Computed values

| Compound | Symmetry | Theory | Remark | Result |
|---|---|---|---|---|
| cubic SnSiO4 | F-43m | DFT (PBE) | doubtful | unit cell volume 548.9 Å³; number of formula units Z 4; volume per atom 22.87 Å³ |
| hexagonal VCr2N3 | P-6m2 | DFT (PBE) | - | unit cell volume (6 atoms) 49.83 Å³; volume per atom 8.305 Å³ |
| orthorhombic LaCuZn | Imma | DFT (r2SCAN) | - | unit cell volume (12 atoms) 235.4 Å³ |
| monoclinic Ti3WGe3Si5 | P2 | PET-OMAD-S (machine-learned potential) | - | unit cell volume 171.0 Å³; number of atoms in the cell 12 |